r²SCAN run on MgFeGe2O6 (space group C2/c) finished: ⁵⁷Fe Mössbauer quadrupole splitting ΔEQ = 2.03 mm/s